DFT results

[r²SCAN] V12AlSn2Sb (#47): principal component of the electric field gradient at the antimony site = 2.39 ×10²¹ V/m², EFG asymmetry parameter η at the Sb site = 0.28, absolute value of the nuclear quadrupole coupling constant of antimony = 31.4 MHz, highest NQR transition frequency for Sb = 9.27 MHz
[r²SCAN] wurtzstannite CZTS: single-axis rms displacement u_rms (Cu, 0 K) = 0.053 Å, single-axis rms displacement u_rms (Zn, 0 K) = 0.048 Å, single-axis rms displacement u_rms (Sn, 0 K) = 0.038 Å, single-axis rms displacement u_rms (S, 0 K) = 0.050 Å
[r²SCAN] a-Nb2O5-La2O3-TiO2 (molar ratio 56.6:32.1:11.3) (remark: a learned potential made the glass): static dielectric constant ε_0 = 21.229
[r²SCAN] SrIr2B2 (#70): wavelength of the dip in R(λ) = 570 nm, reflectance at the dip = 40 %
[r2SCAN+U+rVV10] MnNpBr5 (#15): shortest Mn–Br bond length = 2.52 Å, shortest Np–Br bond length = 2.88 Å
[r2SCAN+rVV10] V3O2Te4 (#12): shortest V–O bond length = 1.85 Å, shortest V–Te bond length = 2.74 Å
[r²SCAN] Ca5LaMg4 (#123): Fermi-level density of states = 0.84 per eV per atom
[HSE12s] CoPd2 (#12), NSP calculation: N(E) within ~0.2 eV of E_F = 0.454 states/eV per atom